Simulation summary

Within PBEsol, V2MoCr (F-43m) (remark: without LO-TO splitting) is found to have a highest zone-center phonon of 312 cm-1. Dilute-limit Ga incorporation in Sc$_5$Ge$_4$ (Pnma, no. 62) was studied in r2SCAN (remark: it replaces Ge; with a chemical potential of -0.87 eV for the replaced atom), where its heat of solution from its element equals -0.27 eV. Within r2SCAN+rVV10, an AlTaO$_4$(010)/MgSb$_2$O$_6$(100) junction is found to have a work of separation of 1.31 J/m², a shortest distance across of 1.81 Å and an interface dipole of -0.95 eV. Within r2SCAN+rVV10, a MoN(10-10)/tetragonal HfO$_2$(001) junction is found to have a shortest distance across of 1.99 Å.